First-principles data

ScZr2Ni (space group P4mm, #99)
functional: r²SCAN
rigidity modulus: 36.4 GPa
tensile modulus: 95.9 GPa
Poisson's coefficient ν: 0.32
density: 6.00 g/cm³
bulk modulus: 84.2 GPa
universal elastic anisotropy index: 1.5

ordered Cd0.5Zn0.5S0.625Te0.375 (space group P3m1, #156), neutral V_Te (next to 4 Zn), 48-atom host supercell
functional: r²SCAN
mean outward displacement of first-shell atoms from the defect site: -0.383 Å
largest displacement magnitude among host-lattice atoms: 0.639 Å

tetragonal ZrAl3 (001) on top of cubic SrTiO3 (100)
functional: r2SCAN+rVV10
minimum interfacial distance: 1.93 Å
interface dipole: 0.174 eV

CaV0.25Sc1.75O4 (space group P21/c), random alloy
functional: r2SCAN+U
site-averaged size of the atomic-sphere spin moment on vanadium: 1.53 μ_B

FeAsO (space group P21/c, #14)
functional: HSE06
calculated band gap: 0.0 eV

FeCo2AlC (space group P2/m, #10), Ni_Fe, 1/6 substitution
functional: r²SCAN
ΔE_sub: -0.5 eV

CaYCo2Ga (space group Imm2, #44)
functional: MACE-MPA-0 (machine-learned potential)
ΔEf: -0.3 eV atom⁻¹

AgCuAl2Te4 (space group I-4, #82), H_i, optimal growth conditions for forming the defect
functional: r2SCAN+rVV10 with HSE06 band edges
formation energy ΔEf with the Fermi level at the center of the bandgap: 1.45 eV